Computed values

Ra3In2O5Cl2 in I4/mmm was studied in r²SCAN+rVV10, where its theoretical density equals 7.48 g/cm3, its formation energy ΔEcp relative to the most competing phases equals -12 meV atom⁻¹ and its cohesive energy equals 4.78 eV atom⁻¹.
Within r2SCAN, LiCoSb in F-43m is found to have a theoretical density of 5.69 g/cm3, a cohesive energy of 3.05 eV atom⁻¹ and a D(EF) of 0.45 per eV per atom.
TaW4SiB2 in I4/mcm was studied in PBE, where its theoretical density equals 15.39 g/cm3, its cohesive energy equals 7.69 eV atom⁻¹ and its D(EF) equals 0.51 per eV per atom.
UPt2Au2 in I4/mmm was studied in r2SCAN, where its theoretical density equals 18.22 g/cm3, its formation energy ΔEcp relative to the most competing phases equals 156 meV atom⁻¹, its cohesive energy equals 5.17 eV atom⁻¹ and its D(EF) equals 0.59 per eV per atom.
Na2La2SnSe5 in C2/m was studied in r²SCAN+rVV10, where its theoretical density equals 5.00 g/cm3.
Within PBE, Gd2CuZn in Fm-3m is found to have a theoretical density of 8.12 g/cm3, a formation energy ΔEcp relative to the most competing phases of 25 meV atom⁻¹, a cohesive energy of 3.27 eV atom⁻¹ and a D(EF) of 0.76 per eV per atom.
Within r2SCAN, ReFeB in Pnma is found to have a theoretical density of 13.57 g/cm3, a cohesive energy of 6.34 eV atom⁻¹ and a D(EF) of 0.444 per eV per atom.
Zn2NI in Pnma was studied in r2SCAN, where its theoretical density equals 5.69 g/cm3, its formation energy ΔEcp relative to the most competing phases equals -57 meV atom⁻¹ and its cohesive energy equals 2.59 eV atom⁻¹.
Within r2SCAN, CeIrSi in P213 is found to have a theoretical density of 9.38 g/cm3, a formation energy ΔEcp relative to the most competing phases of -5 meV atom⁻¹, a cohesive energy of 6.30 eV atom⁻¹ and a D(EF) of 0.57 per eV per atom.
Within r²SCAN+U, Li2CoRhO4 in Pm (spin-unpolarized) is found to have a theoretical density of 5.62 g/cm3.
CsSnF3 in Cmcm was studied in rev-vdW-DF2, where its theoretical density equals 4.31 g/cm3 and its formation energy ΔEcp relative to the most competing phases equals 16 meV atom⁻¹.
HgPdS2 in P21/c was studied in r2SCAN, where its theoretical density equals 7.37 g/cm3, its formation energy ΔEcp relative to the most competing phases equals 9 meV atom⁻¹ and its cohesive energy equals 2.96 eV atom⁻¹.
Y6Pt7As5 in P-62m was studied in r2SCAN, where its theoretical density equals 10.33 g/cm3, its cohesive energy equals 5.69 eV atom⁻¹ and its D(EF) equals 0.20 per eV per atom.
Within r2SCAN, Zr2PdSb3 in P-4m2 is found to have a theoretical density of 8.04 g/cm3, a cohesive energy of 4.52 eV atom⁻¹ and a D(EF) of 0.45 per eV per atom.
Within r2SCAN, MgMnF6 in R-3 is found to have a theoretical density of 3.43 g/cm3, a formation energy ΔEcp relative to the most competing phases of -88 meV atom⁻¹ and a cohesive energy of 4.40 eV atom⁻¹. Measurements on it find a density of 3.39 g/cm³ (LiSbF6 type, X-ray density).
Lu3O4Cl in Cmcm was studied in PBE, where its theoretical density equals 8.73 g/cm3, its formation energy ΔEcp relative to the most competing phases equals 58 meV atom⁻¹ and its cohesive energy equals 6.59 eV atom⁻¹.
Within r²SCAN+rVV10, Na2PdCl6 in P21/c is found to have a theoretical density of 3.03 g/cm3, a formation energy ΔEcp relative to the most competing phases of -54 meV atom⁻¹ and a cohesive energy of 2.95 eV atom⁻¹.
CdSnAs2 in Pna21 was studied in PBE, where its theoretical density equals 5.38 g/cm3, its formation energy ΔEcp relative to the most competing phases equals 9 meV atom⁻¹, its cohesive energy equals 2.59 eV atom⁻¹ and its D(EF) equals 0.003 per eV per atom. Measurements on CdSnAs2 (chalcopyrite, I-42d) find a density of 5.72 g/cm³.
Within r2SCAN, LiCr2O4 in P21/c is found to have a theoretical density of 4.72 g/cm3, a cohesive energy of 5.11 eV atom⁻¹ and a D(EF) of 0.213 per eV per atom.
CsPbO(CO3) in P1 was studied in r2SCAN, where its theoretical density equals 5.55 g/cm3 and its cohesive energy equals 4.71 eV atom⁻¹.
TlPbSe2 in Cmmm was studied in r2SCAN, where its theoretical density equals 8.21 g/cm3, its formation energy ΔEcp relative to the most competing phases equals 30 meV atom⁻¹, its cohesive energy equals 2.99 eV atom⁻¹ and its D(EF) equals 0.12 per eV per atom.
Within PBE, Sn2TaS2 in R3m is found to have a theoretical density of 7.04 g/cm3, a formation energy ΔEcp relative to the most competing phases of 54 meV atom⁻¹, a cohesive energy of 4.76 eV atom⁻¹ and a D(EF) of 0.53 per eV per atom.
SmTl9 in C2/m was studied in r2SCAN, where its theoretical density equals 11.27 g/cm3 and its D(EF) equals 0.577 per eV per atom.
Within r²SCAN+rVV10, RbMn2AlO6 in C2/m is found to have a theoretical density of 3.81 g/cm3, a formation energy ΔEcp relative to the most competing phases of 6 meV atom⁻¹ and a cohesive energy of 5.29 eV atom⁻¹.
Within r2SCAN, La3Ga in Pm-3m is found to have a theoretical density of 6.70 g/cm3, a formation energy ΔEcp relative to the most competing phases of 62 meV atom⁻¹ and a D(EF) of 1.39 per eV per atom.
RbMn3AlO8 in R-3m was studied in r²SCAN+rVV10, where its theoretical density equals 3.60 g/cm3, its formation energy ΔEcp relative to the most competing phases equals 45 meV atom⁻¹ and its cohesive energy equals 5.24 eV atom⁻¹.
Co2VAl in Fm-3m was studied in PBE, where its theoretical density equals 6.83 g/cm3, its formation energy ΔEcp relative to the most competing phases equals -34 meV atom⁻¹, its cohesive energy equals 5.14 eV atom⁻¹ and its D(EF) equals 0.45 per eV per atom.
Within r2SCAN, Ti6PtCd in Pm-3 is found to have a theoretical density of 7.43 g/cm3, a cohesive energy of 4.68 eV atom⁻¹ and a D(EF) of 1.01 per eV per atom.
Within r2SCAN, Na2BeP in P4/nmm is found to have a theoretical density of 1.74 g/cm3, a cohesive energy of 2.70 eV atom⁻¹ and a D(EF) of 0.177 per eV per atom.
Within r2SCAN, Fe6ZnAs in Fm-3m is found to have a theoretical density of 8.01 g/cm3, a formation energy ΔEcp relative to the most competing phases of 39 meV atom⁻¹, a cohesive energy of 4.07 eV atom⁻¹ and a D(EF) of 0.47 per eV per atom.
SrIr2GeSi in I4mm was studied in r2SCAN, where its theoretical density equals 10.33 g/cm3, its formation energy ΔEcp relative to the most competing phases equals -8 meV atom⁻¹, its cohesive energy equals 5.77 eV atom⁻¹ and its D(EF) equals 0.24 per eV per atom.
Within r²SCAN+rVV10, MnCu4P2 in P42/mnm is found to have a theoretical density of 6.66 g/cm3, a formation energy ΔEcp relative to the most competing phases of 56 meV atom⁻¹, a cohesive energy of 4.03 eV atom⁻¹ and a D(EF) of 0.14 per eV per atom.